DFT results

We ran r2SCAN+U on Na3NiF6 (P21/c) and found that its isochoric heat capacity (50 K) is 42 J/(mol K), its isochoric heat capacity (100 K) is 110 J/(mol K), its isochoric heat capacity (200 K) is 187 J/(mol K), its isochoric heat capacity (298 K) is 216 J/(mol K), its isochoric heat capacity (600 K) is 240 J/(mol K) and its isochoric heat capacity (1000 K) is 246 J/(mol K).
We ran DFT (r2SCAN) on In6Au4Ba (P-6m2, no. 187) and found that its energy above hull is 20 meV/atom, its cohesive energy is 3.20 eV/atom, its states at Fermi level is 0.34 per eV per atom, its unenhanced Sommerfeld coefficient is 8.8 mJ/(mol K²), its density is 10.36 g/cm³ and its formation energy with spin-orbit coupling is -0.469 eV/atom.
When Al3ZnLa (I4mm, no. 107) is calculated with DFT (r2SCAN), the energy above hull is 0.0 meV/atom, the cohesive energy is 3.71 eV/atom, the states at Fermi level is 0.27 per eV per atom, the unenhanced Sommerfeld coefficient is 3.20 mJ/(mol K²) and the density is 4.66 g/cm³.
When CuRh2Zr3 (P4/mmm, no. 123) is calculated with PBEsol+DMFT, the electronic heat capacity coefficient γ is 11.964 mJ/(mol K²).